crystal; symmetry; system; theory; remark; calculated VBM–CBM gap [eV]; experimental value
cesium-intercalated graphite (CsC8); P6222; -; r2SCAN; -; 0.0; CsC8 (phase not stated): band gap = 0 eV (a metal, no gap)
C8H10N14O4; P-1; (001)-plane biaxial strain: -2%; r2SCAN+D4; -; 2.1; -
AcAsO3; P21/m; -; r2SCAN; -; 3.5; -
(001)-oriented CaCoGa4 surface; Pmma; 20.3 Å thin film; r2SCAN; -; 0.0; -
SrBe2N2; P4/mbm; -; HSE06; -; 1.9; -
CsMgBiPo3; P21/m; -; r2SCAN+rVV10; -; 1.2; -
In4AlSb5; I-4m2; -; B3LYP; -; 0.6; -
As; P21/c; -; HSE06+D3(BJ); -; 0.3; As (grey amorphous): band gap = 1.2 eV (300 K)
MnSn2SbO8; Cmmm; -; HSE06; -; 2.5; -
LaSnF7; P21/c; -; r2SCAN; -; 6.5; -
TiSnO4; I41md; -; r2SCAN; -; 2.2; -
La8SiTe4S3; R-3m; -; HSE06; -; 0.0; -
Ga2BiAs; I-42d; -; HSE06; -; 0.0; -
Sr2CuSb2O8; C2/m; at the lattice parameters of Sr2CuP2O8; HLE17; -; 0.9; -
Sr4CrV3O12; Cmmm; -; r2SCAN+U; -; 0.6; -
Rb2PdAs2; Cmcm; -; HSE06; -; 1.6; -
SrBiBS4; C2/m; +2.4% biaxial strain in the (100) plane, other dimensions held; HSE06; -; 2.7; -
Zr6Pd2Zn; I4/mmm; -; r2SCAN; -; 0.0; -
Cu6TaNbS8; P-4m2; -; HSE06; -; 2.7; -
Cs2KPmCl6; P21/c; -; HSE06; 4f levels left out; 6.6; -
Li2CdSiSe2STe; Cm; +2.4% biaxial strain in the (001) plane, other dimensions held; HSE06; -; 2.3; -
VWB4; Pmmm; -; HSE06; -; 0.0; -
K4PdP2S8; P-1; -; HSE06; -; 2.8; -
KSrCrCl6; P-31c; -; HSE06; -; 4.3; -